Crystal, Symmetry, Theory, Remark, Result
tetragonal AlCaLaO4, I4mm, HSE, -, calculated minimum direct band gap 4.97 eV; ρ 5.33 g/cc; energy relative to competing phases 25 meV per atom
Cs2LaTa6O3Br15, P-31c, HSE, -, calculated minimum direct band gap 2.14 eV; calculated band gap including spin-orbit coupling 1.98 eV; calculated spin-orbit-corrected direct band-gap energy 1.98 eV
triclinic C27H26O5S, P1, r2SCAN+rVV10, -, calculated minimum direct band gap 3.85 eV
triclinic C30H40FeN2S6, P-1, HSE, -, calculated minimum direct band gap 1.67 eV
ZrTa(PO4)3, R3c, HSE, -, calculated minimum direct band gap 5.51 eV; calculated band gap including spin-orbit coupling 5.42 eV; calculated spin-orbit-corrected direct band-gap energy 5.42 eV
orthorhombic CaO3Zr, -, HSE, -, calculated minimum direct band gap 5.64 eV
orthorhombic ClNd3O8Si2, Pnma, HSE, 4f levels left out, calculated minimum direct band gap 6.06 eV
rhombohedral Br6InRbTl2, R-3, HSE, -, calculated minimum direct band gap 3.90 eV; calculated band gap including spin-orbit coupling 3.72 eV; calculated spin-orbit-corrected direct band-gap energy 3.85 eV